Simulation summary

- BaCu$_{2}$Se$_{2}$ (Pnma): r2SCAN meta-GGA Fröhlich α (electrons) 0.679, electron polaron binding energy E$_{p}$ 13 meV, polaronic electron mass 0.25 m0, dimensionless Fröhlich hole–phonon coupling constant 1.11, E$_{b}$ (hole polaron) 21 meV, polaronic hole mass 0.62 m0
- Sr$_{4}$OCl$_{6}$ (P6$_{3}$mc): r²SCAN+rVV10 and r²SCAN Fröhlich α (electrons) 2.73, electron polaron binding energy E$_{p}$ 91 meV, polaronic electron mass 0.69 m0, average ħω_LO 32 meV
- K$_{3}$(HF)$_{2}$(HSO$_{4}$)(SO$_{4}$) (C2): r2SCAN meta-GGA Fröhlich α (electrons) 4.98, electron polaron binding energy E$_{p}$ 212 meV, polaronic electron mass 2.1 m0, average ħω_LO 40 meV
- Mg$_{3}$V$_{2}$O$_{8}$ (R$\bar{3}$m): r2SCAN meta-GGA Fröhlich α (electrons) 6.77, average ħω_LO 79 meV